DFT results

According to r2SCAN meta-GGA, V2Ru3Pt (I41/amd) has a V 3d projected DOS at the Fermi level (states/eV per V atom) of 1.26, a Ru 4d projected DOS at the Fermi level (states/eV per Ru atom) of 1.09 and a Pt 5d projected DOS at the Fermi level (states/eV per Pt atom) of 0.52.

At the r2SCAN meta-GGA level, RuRh4In5 (P4/mmm) shows a Ru 4d projected DOS at the Fermi level (states/eV per Ru atom) of 0.54, a Rh 4d projected DOS at the Fermi level (states/eV per Rh atom) of 0.44, an In 5s projected DOS at the Fermi level (states/eV per In atom) of 0.009 and an In 5p projected DOS at the Fermi level (states/eV per In atom) of 0.14.

According to r2SCAN meta-GGA, BaNi2P4 (Fddd) has a Ba 5d projected DOS at the Fermi level (states/eV per Ba atom) of 0.15, a Ni 3d projected DOS at the Fermi level (states/eV per Ni atom) of 0.57 and a P 3p projected DOS at the Fermi level (states/eV per P atom) of 0.25.

At the r2SCAN meta-GGA level, Ni8Si (I4/mmm) shows a Ni 3d projected DOS at the Fermi level (states/eV per Ni atom) of 0.80 and a Si 3p projected DOS at the Fermi level (states/eV per Si atom) of 0.21.

According to r2SCAN meta-GGA, CaMg5Rh2 (Immm) has a Ca 3d projected DOS at the Fermi level (states/eV per Ca atom) of 0.38 and a Rh 4d projected DOS at the Fermi level (states/eV per Rh atom) of 0.36.

At the r2SCAN meta-GGA level, La3O2N (Fddd) shows a La 5d projected DOS at the Fermi level (states/eV per La atom) of 0.50, a La 4f projected DOS at the Fermi level (states/eV per La atom) of 0.11, an O 2p projected DOS at the Fermi level (states/eV per O atom) of 0.038 and a N 2p projected DOS at the Fermi level (states/eV per N atom) of 0.051.

At the r2SCAN meta-GGA level, Ca4Au5Sn3 (Cm) shows a Ca 3d projected DOS at the Fermi level (states/eV per Ca atom) of 0.33, an Au 5d projected DOS at the Fermi level (states/eV per Au atom) of 0.054, a Sn 5s projected DOS at the Fermi level (states/eV per Sn atom) of 0.026 and a Sn 5p projected DOS at the Fermi level (states/eV per Sn atom) of 0.40.

According to r2SCAN meta-GGA, Hf4MnRu5 (P4/mmm) has a Hf 5d projected DOS at the Fermi level (states/eV per Hf atom) of 0.22, a Mn 3d projected DOS at the Fermi level (states/eV per Mn atom) of 0.36 and a Ru 4d projected DOS at the Fermi level (states/eV per Ru atom) of 0.36.

At the r2SCAN meta-GGA level, Ti6BSe2 (P-62m) shows a Ti 3d projected DOS at the Fermi level (states/eV per Ti atom) of 1.05, a B 2p projected DOS at the Fermi level (states/eV per B atom) of 0.11 and a Se 4p projected DOS at the Fermi level (states/eV per Se atom) of 0.053.

At the r2SCAN meta-GGA level, ZrInSn2 (P4/mmm) shows a Zr 4d projected DOS at the Fermi level (states/eV per Zr atom) of 0.97, an In 5s projected DOS at the Fermi level (states/eV per In atom) of 0.046, an In 5p projected DOS at the Fermi level (states/eV per In atom) of 0.27, a Sn 5s projected DOS at the Fermi level (states/eV per Sn atom) of 0.077 and a Sn 5p projected DOS at the Fermi level (states/eV per Sn atom) of 0.29.

At the r2SCAN meta-GGA level, CaCu2Ge (P63/mmc) shows a Ca 3d projected DOS at the Fermi level (states/eV per Ca atom) of 0.35, a Cu 3d projected DOS at the Fermi level (states/eV per Cu atom) of 0.084, a Ge 4s projected DOS at the Fermi level (states/eV per Ge atom) of 0.030 and a Ge 4p projected DOS at the Fermi level (states/eV per Ge atom) of 0.32.

At the r2SCAN meta-GGA level, ordered Ti3Ga0.25Al0.75 (Pmmm) shows a Ti 3d projected DOS at the Fermi level (states/eV per Ti atom) of 1.10, a Ga 4s projected DOS at the Fermi level (states/eV per Ga atom) of 0.021, a Ga 4p projected DOS at the Fermi level (states/eV per Ga atom) of 0.28 and an Al 3p projected DOS at the Fermi level (states/eV per Al atom) of 0.29.

At the r2SCAN meta-GGA level, CaLaAl (P63/mmc) shows a Ca 3d projected DOS at the Fermi level (states/eV per Ca atom) of 0.091, a La 5d projected DOS at the Fermi level (states/eV per La atom) of 0.28, a La 4f projected DOS at the Fermi level (states/eV per La atom) of 0.026 and an Al 3p projected DOS at the Fermi level (states/eV per Al atom) of 0.13.

According to r2SCAN meta-GGA, Y11Ir4Zn9 (Cmmm) has an Y 4d projected DOS at the Fermi level (states/eV per Y atom) of 0.70, an Ir 5d projected DOS at the Fermi level (states/eV per Ir atom) of 0.23 and a Zn 3d projected DOS at the Fermi level (states/eV per Zn atom) of 0.010.

According to r2SCAN meta-GGA, LaAu7Ga5 (Imm2) has a La 5d projected DOS at the Fermi level (states/eV per La atom) of 0.46, a La 4f projected DOS at the Fermi level (states/eV per La atom) of 0.068, an Au 5d projected DOS at the Fermi level (states/eV per Au atom) of 0.069, a Ga 4s projected DOS at the Fermi level (states/eV per Ga atom) of 0.072 and a Ga 4p projected DOS at the Fermi level (states/eV per Ga atom) of 0.20.

At the r2SCAN meta-GGA level, BaNi2In9 (P6/mmm) shows a Ba 5d projected DOS at the Fermi level (states/eV per Ba atom) of 0.45, a Ni 3d projected DOS at the Fermi level (states/eV per Ni atom) of 0.52, an In 5s projected DOS at the Fermi level (states/eV per In atom) of 0.14 and an In 5p projected DOS at the Fermi level (states/eV per In atom) of 0.22.